r²SCAN gives monoclinic AgSeS (P2/m) a wavelength of the reflectance dip of 560 nm and a R at the reflectance dip of 10 %.

HSE predicts that orthorhombic PdP2O6(010) (Pmna) (top layer a half-occupied layer of Pd, then 2 O, from the bulk band edges) has a surface EA of 4.4 eV.